{"formula": "Cu2GaBSe4(102) surface", "sg": "I-4, tetragonal", "case": "top layer Se, then Cu2GaBSe2", "xc": "DFT-r2SCAN", "mean E_surf [J m-2]": 0.41, "filled surface-state position with respect to the VB maximum [eV]": 0.11, "onset of empty surface states below the bulk CB edge [eV]": 0.38, "average of the principal surface stresses (mean of both faces, tension positive) [N/m]": 0.4}
{"formula": "Tb16B4Br23(11-1) surface", "sg": "C2/m, monoclinic", "case": "top layer Br (out of 3 Br), then Br, Tb, 2 Br (out of 3 Br) and Tb and, on the other side, top layer Br (out of 3 Br), then Br, Br, Tb, 2 Br (out of 3 Br) and Tb", "xc": "r²SCAN+rVV10", "mean E_surf [J m-2]": 0.37, "average of the principal surface stresses (mean of both faces, tension positive) [N/m]": 0.1}
{"formula": "Fe5B2P(101) surface", "sg": "I4/mcm, tetragonal", "case": "top layer P, then Fe and, on the other side, top layer Fe, then B", "xc": "DFT-r2SCAN", "mean E_surf [J m-2]": 2.42, "average of the principal surface stresses (mean of both faces, tension positive) [N/m]": 2.5}
{"formula": "Hg4CdTe5(10-11) surface", "sg": "P3m1, trigonal", "case": "top layer Hg, then Hg, Te, Te, Hg, Hg, Te, Te, Hg and Cd and, on the other side, top layer Te, then Te, Hg, Hg, Te, Te and Cd", "xc": "r²SCAN+rVV10", "mean E_surf [J m-2]": 0.40, "average of the principal surface stresses (mean of both faces, tension positive) [N/m]": 0.0}